cubic Ba4O3 (P-43m, cubic) was studied in DFT (PBEsol), where its frequency of the lowest Γ-point optical mode (negative values denote imaginary frequencies) equals 74.26 cm-1, its average κL at 300 K equals 6.216 W m-1 K-1 and its lattice thermal conductivity (κxx + κyy + κzz)/3 at 300 K with one isotope per element equals 6.255 W m-1 K-1.